Simulation summary

According to vdW-DF3-opt2, ZnB12O14(OH)10 (P21/c) has a unit cell volume of 831.0 Å³ and a number of atoms in the cell of 94.